First-principles data

Calculations on CaPd5AlGa (I4mm, #107) with r2SCAN meta-GGA yield a conventional cell volume (Z = 2) of 253.3 Å³.

Calculations on BaRu3Ni2 (P6/mmm, #191) with PET-OMat-S (machine-learned potential) yield a cell volume V (6 atoms) of 102.4 Å³ and a volume per atom of 17.07 Å³.

With r2SCAN+D3(BJ)-ATM, we obtain for YScCu2O2Te2 (P4mm) a unit cell volume (8 atoms) of 139.9 Å³.

With SOGGA, we obtain for HfZrTi2Te6 (Pm, #6) a volume of the unit cell of 246.2 Å³ and a number of formula units Z of 1.

With DFT (PBE), we obtain for Cu2Ag2In3Sn (Pmm2, #25) a unit cell volume (Z = 1) of 162.5 Å³ and a volume per atom of 20.31 Å³.

Calculations on Na2MgSnS4 (P2/m, #10) with r2SCAN+rVV10 yield a unit cell volume (Z = 1) of 159.8 Å³.

Calculations on La2NiAu2 (C2/m, #12) with DFT (PBEsol) yield a volume of the conventional unit cell (20 atoms) of 465.2 Å³.

With PET-MAD-S 1.6 (machine-learned potential), we obtain for Cs2SnI6 (Fm-3m) a volume of the unit cell (36 atoms) of 1617 Å³.

Calculations on LaGe2TaO8 (I-4m2, #119) with PBEsol+U yield a conventional cell volume (Z = 2) of 302.8 Å³ and a volume per atom of 12.62 Å³.

Calculations on SrCaLa (P4/nmm, #129) with r2SCAN meta-GGA yield a cell volume V of 274.6 Å³ and a number of formula units Z of 2.

Calculations on Ag2Zn (Fmmm) with r2SCAN meta-GGA yield a volume of the unit cell of 193.5 Å³ and a number of atoms in the cell of 12.

Calculations on In3Ga2P2Sb3 (C2, #5) with MACE-MPA-0 (machine-learned potential) yield a cell volume V of 585.7 Å³ and a number of formula units Z of 2.

With MACE-MPA-0 (machine-learned potential), we obtain for Ti4MoCu3 (P4/mmm, #123) a conventional cell volume (8 atoms) of 119.3 Å³.

With DFT (PBEsol), we obtain for Ga2AlAs3 (Cm, #8) a unit cell volume of 546.6 Å³ and a number of atoms in the cell of 24.

With r2SCAN meta-GGA, we obtain for LaZr3N5 (C2/m) a cell volume of 489.6 Å³ and a number of formula units Z of 4.

With r2SCAN+SOC, we obtain for HfZr3CN3 (P3m1) a unit cell volume of 97.62 Å³, a number of atoms in the cell of 8 and a volume per atom of 12.20 Å³.

Calculations on ZrNb5N6 (Cmmm, #65) with WC yield a conventional cell volume of 260.5 Å³ and a number of formula units Z of 2.

Calculations on Mg3In2Sn6 (P-1, #2) with r2SCAN meta-GGA yield a unit cell volume (Z = 1) of 280.9 Å³.

With DFT (PBE), we obtain for CuPt-ordered AlGaAs2 a unit cell volume (hexagonal axes) of 285.4 Å³ and a number of formula units Z of 3.

Calculations on ScNi2 (Fd-3m) with DFT (PBE) yield a volume of the conventional unit cell of 330.5 Å³, a number of formula units Z of 8 and a volume per atom of 13.77 Å³.

Calculations on ScMo2B6 (P6/mmm, #191) with HSE12 yield a unit cell volume (18 atoms) of 158.6 Å³.

With r2SCAN+rVV10, we obtain for CuBrCl (P2_1, #4) a cell volume V (Z = 2) of 134.5 Å³ and a volume per atom of 22.42 Å³.

Calculations on Mn3HgSeSTe2 (P3m1) with MACE-MPA-0 (machine-learned potential) yield a unit-cell volume of 238.4 Å³ and a number of formula units Z of 1.

With rev-vdW-DF2, we obtain for Ge2BiInTe5 (R3m) a volume of the conventional unit cell (hexagonal axes, 27 atoms) of 828.7 Å³.